{"compound": "LuRhAl", "space_group": "Pnma", "method": "r2SCAN meta-GGA", "cell volume V (12 atoms) [Å³]": 218.5}